First-principles data

Task: estimate the r²SCAN result for the Rh-Ir-Pd compound RhIrPd2 (R3m).
Answer: field gradient Vzz (Rh) 1.15 ×10²¹ V/m² and field gradient's asymmetry (Rh) 0.00

Task: estimate the r²SCAN result for the magnesium ruthenium silicide Mg2RuSi2 (C2/m).
Answer: field gradient Vzz (Ru) -4.22 ×10²¹ V/m², field gradient's asymmetry (Ru) 0.91, quadrupole coupling size (Ru) 46.9 MHz and highest NQR line (Ru) 12.6 MHz

Task: estimate the r²SCAN result for CrB-type ScSi (Cmcm).
Answer: field gradient Vzz (Sc) 0.62 ×10²¹ V/m², field gradient's asymmetry (Sc) 0.50, quadrupole coupling size (Sc) 3.28 MHz, highest NQR line (Sc) 0.685 MHz, field gradient Vzz (Si) -2.20 ×10²¹ V/m² and field gradient's asymmetry (Si) 0.60

Q: What does r²SCAN give for Au2TaAl (P4mm)?
A: The field gradient Vzz (Ta) is 12.9 ×10²¹ V/m², the field gradient's asymmetry (Ta) is 0.00, the quadrupole coupling size (Ta) is 991 MHz, the highest NQR line (Ta) is 212 MHz, the field gradient Vzz (Al) is -0.74 ×10²¹ V/m² and the field gradient's asymmetry (Al) is 0.00.

Q: What does r²SCAN give for FrK(ClO4)2 (R-3m)?
A: The field gradient Vzz (Cl) is -0.131 ×10²¹ V/m², the field gradient's asymmetry (Cl) is 0.00, the quadrupole coupling size (Cl) is 0.260 MHz and the highest NQR line (Cl) is 0.130 MHz.

Q: What does r2SCAN+rVV10 give for ordered Cs2Te0.8S0.2 (I4/m)?
A: The field gradient Vzz (Te) is 0.68 ×10²¹ V/m², the field gradient's asymmetry (Te) is 0.87, the field gradient Vzz (S) is 0.041 ×10²¹ V/m², the field gradient's asymmetry (S) is 0.00, the quadrupole coupling size (S) is 0.068 MHz and the highest NQR line (S) is 0.034 MHz.

Task: estimate the r²SCAN result for the rhodium palladium platinum germanide RhPd2PtGe2 (Pmc2_1).
Answer: field gradient Vzz (Rh) 1.10 ×10²¹ V/m²

Q: What does r2SCAN+U give for LiCaVF6 (P312)?
A: The field gradient Vzz (F) is 5.60 ×10²¹ V/m² and the field gradient's asymmetry (F) is 0.51.

Q: What does r²SCAN give for the Sc-Ta-Rh-Bi compound ScTaRh2Bi2 (Pmn2_1)?
A: The field gradient Vzz (Sc) is 1.33 ×10²¹ V/m², the field gradient's asymmetry (Sc) is 0.12, the quadrupole coupling size (Sc) is 7.09 MHz, the highest NQR line (Sc) is 1.52 MHz, the field gradient Vzz (Ta) is -2.58 ×10²¹ V/m² and the field gradient's asymmetry (Ta) is 0.90.

Q: What does r²SCAN give for the Sr-Pt-Al compound Sr2Pt4Al3 (Cmce)?
A: The field gradient Vzz (Sr) is 1.40 ×10²¹ V/m², the field gradient's asymmetry (Sr) is 0.51, the quadrupole coupling size (Sr) is 10.3 MHz and the highest NQR line (Sr) is 1.68 MHz.

Q: What does r2SCAN+rVV10 give for the yttrium scandium antimonide YScSb (I4/mmm)?
A: The field gradient Vzz (Sb) is 1.73 ×10²¹ V/m², the field gradient's asymmetry (Sb) is 0.00, the quadrupole coupling size (Sb) is 22.7 MHz and the highest NQR line (Sb) is 6.80 MHz.

Q: What does r²SCAN give for RbK3Cd2Pb2 (Pm)?
A: The field gradient Vzz (Rb) is -2.42 ×10²¹ V/m², the field gradient's asymmetry (Rb) is 0.46, the quadrupole coupling size (Rb) is 7.82 MHz, the highest NQR line (Rb) is 4.05 MHz, the field gradient Vzz (Cd) is -22.3 ×10²¹ V/m² and the field gradient's asymmetry (Cd) is 0.21.

Task: estimate the r²SCAN result for CaWO4 (I41/a).
Answer: field gradient Vzz (Ca) -1.23 ×10²¹ V/m², field gradient's asymmetry (Ca) 0.00, quadrupole coupling size (Ca) 1.22 MHz, highest NQR line (Ca) 0.261 MHz, field gradient Vzz (W) 15.7 ×10²¹ V/m² and field gradient's asymmetry (W) 0.00

Task: estimate the r²SCAN result for Ta5Mn (Cmmm).
Answer: field gradient Vzz (Mn) 2.33 ×10²¹ V/m², field gradient's asymmetry (Mn) 0.18, quadrupole coupling size (Mn) 18.6 MHz and highest NQR line (Mn) 5.54 MHz

Q: What does r²SCAN give for the zirconium molybdenum gallium carbide Zr2Mo4Ga3C3 (C2/c)?
A: The field gradient Vzz (Zr) is -1.34 ×10²¹ V/m², the field gradient's asymmetry (Zr) is 0.74, the quadrupole coupling size (Zr) is 5.68 MHz and the highest NQR line (Zr) is 1.57 MHz.

Q: What does r²SCAN give for the Y-Co-Zn compound Y5CoZn4 (P4/mmm)?
A: The field gradient Vzz (Co) is 0.65 ×10²¹ V/m², the field gradient's asymmetry (Co) is 0.00, the quadrupole coupling size (Co) is 6.59 MHz and the highest NQR line (Co) is 1.41 MHz.